{"formula": "ReO3-type WO3", "xc": "GLLB-SC", "remark": "doubtful", "CBM effective mass [m_e]": 0.35, "lab value": "WO3 (P21/c): electron mass = 0.9 m_e (298 K, approximate value)"}
{"formula": "Cr1 Gd1 Ni1 Si4 Sm1(100) surface", "sg": "Pmmn", "xc": "r²SCAN", "work function Φ [eV]": 4.15}
{"formula": "rubidium potassium copper fluoride Rb3KCu2F9", "sg": "P-3m1", "xc": "r²SCAN", "volume per atom [Å3/atom]": 15.5}
{"formula": "Bi1 S4 Sb3 Te2", "sg": "Cm", "xc": "rVV10", "lowest ω_opt(Γ) (< 0 if imaginary) [cm⁻¹]": 19.88}
{"formula": "C20H20Br2CuN4O4", "sg": "P-1", "xc": "r²SCAN+rVV10", "mean N Bader volume [Å³]": 11.2, "mean H Bader volume [Å³]": 6.0, "mean Cu Bader volume [Å³]": 12.5, "mean C Bader volume [Å³]": 9.4, "mean O Bader volume [Å³]": 16.2, "mean Br Bader volume [Å³]": 38.3}
{"formula": "AlGa3Se4Te2", "sg": "Cm", "xc": "PBEsol", "lowest ω_opt(Γ) (< 0 if imaginary) [cm⁻¹]": 37.99}
{"formula": "Sc2Rh5AgB2", "sg": "P4/mbm", "xc": "r²SCAN", "volume per atom [Å3/atom]": 13.6}
{"formula": "In1 Li1 S4 Sb1", "sg": "Imma", "xc": "HSE06", "theoretical energy gap [eV]": 0.00}
{"formula": "Au2 Cu1 Ge1 Se4", "sg": "I-4", "xc": "r²SCAN", "volume per atom [Å3/atom]": 23.7}
{"formula": "Au1 La3 S7 Si1", "sg": "P63", "xc": "r²SCAN shifted to the HSE06 gap", "refractive index extrapolated to infinite wavelength": 2.57, "electronic dielectric constant": 6.61, "real refractive index (589 nm)": 2.74, "double refraction at long wavelengths": 0.056, "birefringence at a wavelength of 589 nm": 0.057, "energy at which direct absorption first reaches 1 per micrometre [eV]": 3.09}
{"formula": "strontium gallium sulfide SrGa2S4", "sg": "Fddd", "case": "(010) slab, outermost layer S, subsurface Ga, from the bulk band edges", "xc": "HSE06", "surface ionization potential (IP) [eV]": 7.31}
{"formula": "Ag2 Si1 Te4 Zn1", "sg": "I-42m", "xc": "MACE-MPA-0 (machine-learned potential)", "Hill shear modulus [GPa]": 12.24, "VRH Young's modulus [GPa]": 33.23, "elastic modulus C11 [GPa]": 47.16, "elastic modulus C12 [GPa]": 32.42, "elastic modulus C13 [GPa]": 33.93, "elastic modulus C33 [GPa]": 54.57}
{"formula": "tantalum chloride TaCl3", "sg": "C2/m", "xc": "revTPSS", "theoretical direct band gap [eV]": 0.46}
{"formula": "Ag2 Ca1 S4 Si1", "sg": "I222", "xc": "r²SCAN", "remark": "signs depend on the cell's orientation", "Pockels tensor component r63 [pm/V]": 2.36, "Pockels tensor component r41 [pm/V]": 1.66, "Pockels tensor component r52 [pm/V]": 1.03}
{"formula": "intermetallic Ni6IrCu2", "sg": "C2/m", "xc": "r²SCAN", "mean Ni Bader volume [Å³]": 10.9, "mean Ir Bader volume [Å³]": 15.2, "mean Cu Bader volume [Å³]": 11.2}
{"formula": "Nb2 Sb3 Si1", "sg": "P-4m2", "xc": "HSE06", "remark": "doubtful: it includes the strain energy of another functional's geometry", "ΔEf [eV/atom]": -0.29}
{"formula": "CuSbF7", "sg": "Imma", "xc": "r²SCAN+U", "magnitude of CQ(Sb) [MHz]": 165, "highest pure quadrupole resonance frequency of antimony [MHz]": 48.8}
{"formula": "Bi3 Br4 Gd1 O4", "sg": "P4mm", "case": "155Gd Mössbauer parameters", "xc": "r²SCAN+rVV10", "isomer shift δ at the Gd site referred to a source embedded in SmPd3 [mm/s]": 0.51, "eQV_zz(Gd) [mm/s]": 6.16, "Vzz at the Gd nucleus [×10²¹ V/m²]": 14.0, "(Vxx − Vyy)/Vzz at the Gd site": 0.00}
{"formula": "C22H42", "sg": "P-1", "xc": "r²SCAN", "r2SCAN gap without SOC [eV]": 4.81}
{"formula": "CsTiPS5", "sg": "P-1", "xc": "r²SCAN + spin-orbit coupling", "VB spin splitting [meV]": 0.00, "coefficient α of the SOC-induced valence-band spin splitting [eV Å]": 0.00, "conduction band spin-splitting energy [meV]": 0.00, "linear spin-splitting coefficient of the conduction band [eV Å]": 0.00}
{"formula": "intermetallic NbCoRuIn", "sg": "F-43m", "xc": "r²SCAN + spin-orbit coupling", "orbital contribution to the Co magnetic moment with spins oriented along the c axis [Bohr magnetons]": 0.056, "m_orb(Co) for M ∥ a [Bohr magnetons]": 0.053}
{"formula": "Ge3 S2 Se1 Y6", "sg": "C2/m", "case": "neutral vacancy on the yttrium sublattice, site 4i at 0.17 0 0.58, Y-rich", "xc": "r²SCAN", "defect formation enthalpy ΔHf [eV]": 4.43}
{"formula": "silver aluminum sulfide AgAlS2", "sg": "R-3m", "case": "+2% biaxial strain in the (0001) plane", "xc": "rev-vdW-DF2", "strain-induced change in total energy [meV/atom]": 6.164, "mean in-plane stress σ∥ (positive = tensile) [GPa]": 2.516}
{"formula": "intermetallic Y3CoSn3", "sg": "C2/m", "xc": "r²SCAN", "magnetic moment [μ_B/atom]": 0.00}